Calculated properties

formula	symmetry	case	functional	surface ionisation energy [eV]
Y3VO7	C2221	(110) surface, ending in O over 2 O, from the bulk band edges	r2SCAN meta-GGA	6.61